Fe2Ni3Rh3 (#47) by r²SCAN → E_hull 20 meV/atom, cohesion energy 5.06 eV/atom, D(EF) 0.65 per eV per atom, bare Sommerfeld coefficient 12.16 mJ/(mol K²), ρ_calc 10.03 g/cm^3
CSi5 (#10) by PBEsol → lowest zone-center optical phonon frequency (negative if imaginary) 105.4 cm⁻¹, average linear CTE at 300 K 0.529 ppm/°C, Grüneisen coefficient at a temperature of 300 K 0.087, isobaric heat capacity Cp at T = 300 K 112.80 J/(mol K), entropy at 298.15 K 108.18 J/(mol K)
Ni5SnAs2 (Immm), (001) surface, 16.7 Å film by PBEsol+DMFT → γ 12.536 mJ/(mol K²)
Pt3Te2 (#15) by r²SCAN → E_hull 106 meV/atom, cohesion energy 4.52 eV/atom, D(EF) 0.40 per eV per atom, bare Sommerfeld coefficient 4.70 mJ/(mol K²), ρ_calc 13.92 g/cm^3, formation energy per atom including spin-orbit coupling -0.150 eV/atom
AgInTeSe (R3m) by r2SCAN+rVV10 → vibrational entropy at 50 K 46.0 J/(mol K), vibrational entropy at 100 K 91.6 J/(mol K), vibrational entropy at 200 K 152.8 J/(mol K), vibrational entropy at 298 K 190.8 J/(mol K), vibrational entropy at 600 K 259.6 J/(mol K), vibrational entropy at 1000 K 310.4 J/(mol K)
amorphous 92SiO2-8GeO2 (mol%) by r2SCAN+rVV10 (remark: a learned potential made the glass; the cells have voids) → vibrational contribution to the entropy at 300 K 1.70 k_B per atom, zero point energy EZP 103 meV/atom
Pt3In by r²SCAN → (V_compound − V_elements)/V_elements -10.33 %, enthalpy of formation -167.44 kJ/mol, ΔE vs. competing phases -26.92 kJ/mol
Zr2TiIn (#123) by r²SCAN → E_hull 14 meV/atom, cohesion energy 4.87 eV/atom, D(EF) 0.69 per eV per atom, bare Sommerfeld coefficient 6.52 mJ/(mol K²), ρ_calc 6.76 g/cm^3
Ca2Ru12P7 (P-6) by r²SCAN → E_hull 0.0 meV/atom, cohesion energy 5.64 eV/atom, D(EF) 0.49 per eV per atom, bare Sommerfeld coefficient 24.1 mJ/(mol K²), ρ_calc 8.40 g/cm^3
LaCu5Si3 (Cmcm) by r²SCAN → E_hull 50 meV/atom, cohesion energy 4.51 eV/atom, D(EF) 0.37 per eV per atom, bare Sommerfeld coefficient 7.92 mJ/(mol K²), ρ_calc 6.58 g/cm^3
TiMo3B8 (#11) by r2SCAN, quasi-harmonic to first order, at constant pressure, with the electrons' part, if any → r2SCAN isobaric heat capacity at 300 K 196 J/(mol K)
Sr2CaSe3 (#164) by r2SCAN+rVV10 → constant-volume heat capacity at 50 K 56.4 J/(mol K), constant-volume heat capacity at 100 K 111.0 J/(mol K), constant-volume heat capacity at 200 K 138.0 J/(mol K), constant-volume heat capacity at 298 K 144.6 J/(mol K), constant-volume heat capacity at 600 K 148.2 J/(mol K), constant-volume heat capacity at 1000 K 149.4 J/(mol K)
CaRh2TlGe (#107), at 5 GPa by PBEsol+DMFT → γ 4.680 mJ/(mol K²)
MgIn12Sn3 (P4/mmm) by r²SCAN → cohesion energy 2.49 eV/atom, D(EF) 0.44 per eV per atom, bare Sommerfeld coefficient 16.5 mJ/(mol K²), ρ_calc 7.00 g/cm^3, formation energy per atom including spin-orbit coupling 0.030 eV/atom
amorphous 71.5SiO2–24.9ZrO2–3.6B2O3 (mol%) by r2SCAN+rVV10 (remark: a learned potential made the glass; the cells have voids) → vibrational contribution to the entropy at 300 K 1.86 k_B per atom, zero point energy EZP 97.3 meV/atom
ZnMnGeO4 (Pnma) by r2SCAN+U → V(300 K) 11.90 Å3/atom, mass density at 300 K 5.12 g/cm^3, static-lattice bulk modulus 126 GPa, B(0 K) 123 GPa, B(300 K) 120 GPa, constant-pressure heat capacity at 300 K 137.9 J/(mol K)
SmCuO3 (Pm-3m) by PBEsol+DMFT → γ 3.215 mJ/(mol K²)
Nb4VCrC2N4 (#8) by PBEsol+DMFT → γ 15.22 mJ/(mol K²)
PdAsSe (#198) by r²SCAN → E_hull 0.0 meV/atom, cohesion energy 3.55 eV/atom, D(EF) 0.52 per eV per atom, bare Sommerfeld coefficient 3.66 mJ/(mol K²), ρ_calc 7.46 g/cm^3; vs experiment: PdAsSe (kalungaite, Pa-3): density 7.59 g/cm³ (calculated from X-ray cell, natural mineral)
LuScSi2O7 (#5) by PBEsol → average linear CTE at 300 K 1.845 ppm/°C, Grüneisen coefficient at a temperature of 300 K 0.359, isobaric heat capacity Cp at T = 300 K 187.7 J/(mol K), entropy at 298.15 K 180.8 J/(mol K)
cubic perovskite LiBaF3 by r2SCAN, harmonic → r2SCAN ratio of the top to the bottom of the first phonon gap (1 if gapless) 1, zero-point energy (ZPE) calculated with r2SCAN 45.6 meV/atom, S_vib(298 K, r2SCAN) 129.5 J/(mol K), r2SCAN phonon frequency for octahedral tilting (imaginary values given as negative) 99 cm⁻¹
CdFe2SiP (#107) by PBEsol+DMFT → γ 18.705 mJ/(mol K²)
Y2Ag3 (#139) by r²SCAN → E_hull 18 meV/atom, cohesion energy 3.67 eV/atom, D(EF) 0.63 per eV per atom, bare Sommerfeld coefficient 7.45 mJ/(mol K²), ρ_calc 7.45 g/cm^3
Cs4U(SCN)8 (#85) by r2SCAN+rVV10 → constant-volume heat capacity at 50 K 241 J/(mol K), constant-volume heat capacity at 100 K 368 J/(mol K), constant-volume heat capacity at 200 K 484 J/(mol K), constant-volume heat capacity at 298 K 548 J/(mol K), constant-volume heat capacity at 600 K 632 J/(mol K), constant-volume heat capacity at 1000 K 676 J/(mol K)
ordered Ta0.5Nb0.5W0.5Mo0.5 (#216) by PBEsol+DMFT → γ 2.952 mJ/(mol K²)
MgCo2Al (#123) by r²SCAN → E_hull 168 meV/atom, cohesion energy 3.79 eV/atom, D(EF) 0.45 per eV per atom, bare Sommerfeld coefficient 4.28 mJ/(mol K²), ρ_calc 5.41 g/cm^3
GaHfSbO6 (P321) by PET-MAD, harmonic, at constant volume, on a structure that the potential relaxed and DFT didn't → harmonic heat capacity at 298 K by a learned potential 166.5 J/(mol K)
Mg2CuIn8 (#123) by r²SCAN → E_hull 44 meV/atom, cohesion energy 2.45 eV/atom, D(EF) 0.39 per eV per atom, bare Sommerfeld coefficient 10.2 mJ/(mol K²), ρ_calc 6.65 g/cm^3
Ni(O2)Cl (#2) by r2SCAN+U+rVV10 → E_hull 159 meV/atom, D(EF) 0.36 per eV per atom, bare Sommerfeld coefficient 3.40 mJ/(mol K²), ρ_calc 3.68 g/cm^3
LaCoGa (C2/m) by r²SCAN → E_hull 57 meV/atom, cohesion energy 4.24 eV/atom, D(EF) 0.59 per eV per atom, bare Sommerfeld coefficient 4.20 mJ/(mol K²), ρ_calc 7.41 g/cm^3
Rb2CuVBr6 (#164) by r2SCAN+U+rVV10 → E_hull 7 meV/atom, D(EF) 0.14 per eV per atom, bare Sommerfeld coefficient 3.4 mJ/(mol K²), ρ_calc 4.46 g/cm^3
SrFe2Se6 (#162) by PBEsol+DMFT → γ 56.493 mJ/(mol K²)